Q: What does r2SCAN+U+rVV10 give for monoclinic Ta2VO7 [P2_1, No. 4]?
A: The cell volume V is 450.4 Å³ and the number of formula units Z is 4.

Q: What does WC give for tetragonal ZrInGa2 [I-4m2, No. 119]?
A: The cell volume V (8 atoms) is 148.0 Å³.

Q: What does DFT-PBEsol give for orthorhombic In5AlSb6 [Pmm2, No. 25]?
A: The cell volume V (12 atoms) is 403.9 Å³.

Task: estimate the PET-OMat-S (machine-learned potential) result for orthorhombic Zn3S2Se [Imm2, No. 44].
Answer: cell volume V 255.4 Å³ and number of formula units Z 2

Q: What does PBE+U give for rhombohedral BiCr2SbO6 [R3, No. 146]?
A: The cell volume V (hexagonal axes, 30 atoms) is 376.8 Å³.

Task: estimate the DFT-r2SCAN result for tetragonal Ca4MgF10 [I4/m, No. 87].
Answer: cell volume V 381.3 Å³, number of atoms in the cell 30 and volume per atom 12.71 Å³

Q: What does GFN1-xTB (tight binding) give for tetragonal zirconium diselenide [P4_2/nmc, No. 137]?
A: The cell volume V (Z = 2) is 143.1 Å³.

Task: estimate the DFT-r2SCAN result for orthorhombic Ti2Ga3Al [Cmmm, No. 65].
Answer: cell volume V 184.8 Å³ and number of formula units Z 2

Task: estimate the EAM (force field) result for cubic Ti3Pt [Pm-3n, No. 223].
Answer: cell volume V 137.4 Å³ and number of formula units Z 2

Q: What does DFT-PBE give for SnZnS2 [P4/mmm]?
A: The cell volume V is 76.38 Å³ and the number of formula units Z is 1.

Q: What does GFN1-xTB (tight binding) give for GaB3N2P2 [Pmm2]?
A: The cell volume V is 122.6 Å³, the number of atoms in the cell is 8 and the volume per atom is 15.32 Å³.

Task: estimate the DFT-r2SCAN result for tetragonal Sr4SbBiO [I4mm, No. 107].
Answer: cell volume V 439.1 Å³, number of atoms in the cell 14 and volume per atom 31.37 Å³

Task: estimate the r2SCAN+rVV10 result for tetragonal CuAlSi2N4 [I-4, No. 82].
Answer: cell volume V (16 atoms) 156.2 Å³

Q: What does DFT-PBEsol give for orthorhombic Ta2Nb2CN2 [F222, No. 22]?
A: The cell volume V is 331.2 Å³ and the number of atoms in the cell is 28.

Task: estimate the DFT-r2SCAN result for rhombohedral ScBN2 [R3m, No. 160].
Answer: cell volume V (hexagonal axes, 24 atoms) 238.1 Å³

Q: What does r2SCAN+U give for Mn2MoF7 [C2]?
A: The cell volume V is 552.8 Å³ and the number of atoms in the cell is 40.

Q: What does revPBE give for ilmenite FeTiO3 [R-3]?
A: The cell volume V (hexagonal axes) is 323.4 Å³ and the number of formula units Z is 6.

Task: estimate the DFT (LDA) result for rock-salt lithium chloride [Fm-3m, No. 225].
Answer: cell volume V (Z = 4) 124.5 Å³

Task: estimate the DFT-r2SCAN result for tetragonal CaCuAlGe2 [I-4m2, No. 119].
Answer: cell volume V (Z = 2) 184.8 Å³ and volume per atom 18.48 Å³

Q: What does DFT-r2SCAN give for Sm2Ru5Ga9 [I4/mmm]?
A: The cell volume V (32 atoms) is 513.0 Å³ and the volume per atom is 16.03 Å³.

Task: estimate the r2SCANh result for orthorhombic strontium scandate [Cmcm, No. 63].
Answer: cell volume V 350.3 Å³ and number of formula units Z 4

Q: What does r2SCAN+D3(BJ)-ATM give for SrCaO2 [P4/mmm]?
A: The cell volume V is 61.77 Å³ and the number of formula units Z is 1.

Task: estimate the DFT-r2SCAN result for MnP-type cobalt monophosphide.
Answer: cell volume V (8 atoms) 90.40 Å³

Task: estimate the DFT-PBEsol result for tetragonal CsFeAl2 [P4/nmm, No. 129].
Answer: cell volume V 225.0 Å³ and number of formula units Z 2